Calculated properties

We ran r2SCAN+rVV10 on orthorhombic Cd2GeAs4(001) on top of cubic BaS(100) and found that its work of separation is 0.39 J/m^2, its closest atomic contact across the interface is 2.59 Å and its interface dipole is 1.14 eV. We ran r²SCAN on MnCo5 (P4/mmm) and found that its mean imaginary part of the interband dielectric function from 800 to 2500 nm is 29. We ran PBEsol on HfTaAsP (P-6m2) and found that its formation energy from the elements is -0.9 eV/atom. When Ta4AlC3 MAX phase (600 K) is calculated with r²SCAN (remark: metallic, and in good metals electrons carry most of the heat; by r2SCAN, their part is 15 W/(m K) at 300 K; the lattice part leaves out scattering by electrons, so may be too high), the a-axis lattice thermal conductivity is 20 W/(m·K), the b-axis lattice thermal conductivity is 20 W/(m·K) and the phonon thermal conductivity parallel to c is 5.5 W/(m·K). We ran r2SCAN+rVV10 on La3GaI3 (I4132) and found that its reflectivity (450 nm) is 23 %, its reflectivity (550 nm) is 25 %, its reflectivity (633 nm) is 28 % and its reflectivity (650 nm) is 28 %. We ran r²SCAN on half-Heusler ScRhTe and found that its calculated bandgap energy is 0.8 eV. When PdAu6Tl (I4/mmm) is calculated with r²SCAN, the magnetization M is 0.0 μB per atom. When Na3PaZr2Se6 (P-1) is calculated with r²SCAN, the calculated band gap in the presence of spin-orbit coupling is 0.00 eV.